Computed values

Compound & Symmetry & System & Theory & Isotropic part of the surface stress tensor (positive for tension) [N/m] \\
\hline
B$_6$Er$_2$Re & #55 & (041) slab, outermost layer B, subsurface 2 B & DFT-r2SCAN & 2.6 \\
LaTaGe3 & P63/mmc & (0001) surface, ending in half a plane of Ta over LaGe3 & DFT-r2SCAN & 0.9 \\
stannite Cu$_2$HgSe$_4$Sn & #121 & (001) slab, outermost layer half a layer of Cu, subsurface 2 Se & DFT-r2SCAN & 0.1 \\
Au$_2$P$_3$ & #12 & (010) slab, outermost layer half a layer of P, subsurface Au & DFT-r2SCAN & 1.5 \\
orthorhombic dichromium boride & - & (111) slab, outermost layer Cr, subsurface 2 Cr & DFT-r2SCAN & -1.2 \\
Ba$_{19}$In$_9$N$_9$ & #12 & (11-1) slab, outermost layer Ba, subsurface BaIn, Ba and In & r²SCAN+rVV10 & 0.4 \\
CoIn$_3$Y$_8$ & #186 & (10-10) slab, outermost layer 2 Y, subsurface Y & DFT-r2SCAN & 1.9 \\
AsTe & #225 & (110) slab, outermost layer AsTe, subsurface AsTe & r²SCAN+rVV10 & 0.4 \\